Q: What does r²SCAN+U give for Ag2CuMnF8 (No. 5)?
A: The density ρ is 4.94 g/cc.

As measured, Cr2AlC (P63/mmc) has a density of 5.21 g/cm³ (ceramic).
Q: What does r2SCAN give for chromium aluminium carbide MAX phase (No. 194)?
A: The density ρ is 5.27 g/cc, the formation energy ΔEcp relative to the most competing phases is -7 meV/atom, the atomisation energy per atom is 4.68 eV/atom and the total DOS at the Fermi energy is 0.43 per eV per atom.

Task: estimate the r2SCAN result for CaPtGa4 (No. 63).
Answer: density ρ 7.71 g/cc, formation energy ΔEcp relative to the most competing phases 35 meV/atom, atomisation energy per atom 3.80 eV/atom and total DOS at the Fermi energy 0.28 per eV per atom

Q: What does r²SCAN+rVV10 give for Sn(SeO4)2 (P-3)?
A: The density ρ is 4.44 g/cc, the formation energy ΔEcp relative to the most competing phases is 52 meV/atom and the atomisation energy per atom is 3.81 eV/atom.

Q: What does r2SCAN give for Ba3Ir2O9 (No. 167)?
A: The density ρ is 7.64 g/cc, the formation energy ΔEcp relative to the most competing phases is -28 meV/atom and the atomisation energy per atom is 5.17 eV/atom.

Task: estimate the r2SCAN result for Cs4Nb4Mo3O14 (No. 174).
Answer: density ρ 6.17 g/cc, formation energy ΔEcp relative to the most competing phases 62 meV/atom and atomisation energy per atom 5.77 eV/atom

Q: What does r²SCAN+rVV10 give for Na2H4Te2O7 (No. 2)?
A: The density ρ is 3.71 g/cc, the formation energy ΔEcp relative to the most competing phases is -6 meV/atom and the atomisation energy per atom is 3.77 eV/atom.

Q: What does a learned potential give for non-crystalline SiAlScOxNy (Si:Al:Sc = 84:10:6, O:N = 91:9)?
A: The density ρ is 2.418 g/cc, the atomic number density ρ0 is 71.174 atoms/nm³ and the average cation coordination number is 4.080.

Task: estimate the r²SCAN+rVV10 result for FrCuTe3Se (P212121).
Answer: density ρ 6.02 g/cc

Q: What does r2SCAN give for Sr3Zn (No. 63)?
A: The density ρ is 3.12 g/cc.

Q: What does r²SCAN+U give for FeF5 (No. 109)?
A: The density ρ is 3.43 g/cc.

Q: What does r²SCAN+rVV10 give for non-crystalline Bi0.5Zr0.5O1.75 (remark: a learned potential made the glass; the cells have voids)?
A: The density ρ is 7.08 g/cc.

Task: estimate the r2SCAN result for VWMo (P3m1).
Answer: density ρ 12.28 g/cc, atomisation energy per atom 6.20 eV/atom and total DOS at the Fermi energy 0.487 per eV per atom

Task: estimate the r²SCAN+rVV10 result for HgIn4Se3 (No. 31).
Answer: density ρ 5.78 g/cc, formation energy ΔEcp relative to the most competing phases 124 meV/atom and atomisation energy per atom 2.80 eV/atom

Q: What does r²SCAN+rVV10 give for Bi3SbTe6 (No. 11)?
A: The density ρ is 7.07 g/cc, the formation energy ΔEcp relative to the most competing phases is 43 meV/atom and the atomisation energy per atom is 2.74 eV/atom.

Q: What does PBEsol give for HfNi6Pt4ZnAl8 (No. 139)?
A: The density ρ is 10.15 g/cc, the formation energy ΔEcp relative to the most competing phases is 41 meV/atom and the total DOS at the Fermi energy is 0.40 per eV per atom.

Q: What does r²SCAN+rVV10 give for non-crystalline Al0.73Si0.16Zr0.11O1.635 (remark: a learned potential made the glass)?
A: The density ρ is 3.267 g/cc, the Young's modulus (Y) is 130.670 GPa, the average cation coordination number is 4.652, the average distance between bonded atoms is 1.825 Å and the formation energy is -3.208 eV/atom.

Task: estimate the r²SCAN+rVV10 result for VMo2O6 (No. 136).
Answer: density ρ 5.93 g/cc, formation energy ΔEcp relative to the most competing phases 29 meV/atom and atomisation energy per atom 6.09 eV/atom

Q: What does r²SCAN+rVV10 give for AuTe2Cl (Cmcm)?
A: The density ρ is 7.59 g/cc, the formation energy ΔEcp relative to the most competing phases is -45 meV/atom, the atomisation energy per atom is 2.88 eV/atom and the total DOS at the Fermi energy is 0.06 per eV per atom.

Q: What does r2SCAN give for Y3Fe (No. 62) (without spin polarization)?
A: The density ρ is 5.20 g/cc, the atomisation energy per atom is 4.05 eV/atom and the total DOS at the Fermi energy is 0.87 per eV per atom.

Q: What does r2SCAN give for ZrTi2Ni3As (P1) (no spin)?
A: The density ρ is 7.23 g/cc, the atomisation energy per atom is 5.13 eV/atom and the total DOS at the Fermi energy is 0.702 per eV per atom.

Q: What does r2SCAN give for Ti6CO2 (No. 162)?
A: The density ρ is 4.94 g/cc, the formation energy ΔEcp relative to the most competing phases is 53 meV/atom, the atomisation energy per atom is 6.14 eV/atom and the total DOS at the Fermi energy is 0.78 per eV per atom.

Q: What does r2SCAN give for CuCrRuO6 (No. 163)?
A: The density ρ is 5.80 g/cc.

Task: estimate the r2SCAN result for Hf3RuCd2 (No. 123).
Answer: density ρ 12.15 g/cc, average distance from each atom to its closest neighbor 2.907 Å, lattice parameter a 3.209 Å, c-axis length 11.43 Å and mean distance between the Hf site and its first-shell neighbors 3.058 Å

Q: What does r2SCAN give for NaNb6O15F (No. 38)?
A: The density ρ is 4.70 g/cc.

In experiments on NbF5 (monoclinic, C2/m), the density is 3.54 g/cm³ (single crystal).
Task: estimate the r²SCAN+D3(BJ) result for niobium(V) fluoride (No. 85).
Answer: density ρ 3.930 g/cc, average distance from each atom to its closest neighbor 1.869 Å, lattice parameter a 6.164 Å, c-axis length 4.179 Å and avg. NN distance at the Nb site (5 neighbors) 1.870 Å

Task: estimate the r2SCAN result for Hf2Al4Si2C7 (No. 166).
Answer: density ρ 5.86 g/cc, formation energy ΔEcp relative to the most competing phases 65 meV/atom, atomisation energy per atom 6.40 eV/atom and total DOS at the Fermi energy 0.14 per eV per atom

Q: What does r²SCAN+U+rVV10 give for VMoO5 (P4/n)?
A: The density ρ is 4.25 g/cc and the formation energy ΔEcp relative to the most competing phases is 21 meV/atom.

Task: estimate the r2SCAN result for a-Co69Mo7P24 (remark: a learned potential made the glass).
Answer: density ρ 8.11 g/cc

Q: What does r2SCAN give for Sn4Zn4Se7Te (P3m1)?
A: The density ρ is 4.849 g/cc, the average distance from each atom to its closest neighbor is 2.594 Å, the lattice parameter a is 4.018 Å, the c-axis length is 34.71 Å and the avg. NN distance at the Sn site (4 neighbors) is 3.052 Å.

Task: estimate the r2SCAN result for Ba2Si3 (No. 63).
Answer: density ρ 4.345 g/cc, average distance from each atom to its closest neighbor 2.818 Å, lattice parameter a 5.114 Å, length of lattice vector b 26.24 Å, c-axis length 4.088 Å and average distance from Ba to its 7 nearest neighbors 3.463 Å

Q: What does r2SCAN give for In5As2P3 (R3m)?
A: The density ρ is 5.056 g/cc, the average distance from each atom to its closest neighbor is 2.579 Å, the lattice parameter a is 4.234 Å, the c-axis length is 51.84 Å and the avg. NN distance at the In site (4 neighbors) is 2.593 Å.